Computed values

At the MACE-MPA-0 (machine-learned potential) level, C15 NbCr₂ (space group Fd3̄m) (biaxial ε∥ = +1%, (001) plane) shows a lowest q = 0 optical phonon frequency ν_opt (minus sign if imaginary) of 142.6 cm-1.
At the HSE06+D3(BJ) level, TiPtSTe₃ (space group Pm) shows a lowest q = 0 optical phonon frequency ν_opt (minus sign if imaginary) of 84.66 cm-1.
At the HISS level, HfSc₂Au (space group P4/mmm) shows a lowest q = 0 optical phonon frequency ν_opt (minus sign if imaginary) of 77.76 cm-1.
According to HSE, LuScB₂O₆ (space group R3̄) ([0001] axis strained uniaxially by +0.5%) has a lowest q = 0 optical phonon frequency ν_opt (minus sign if imaginary) of 135.2 cm-1.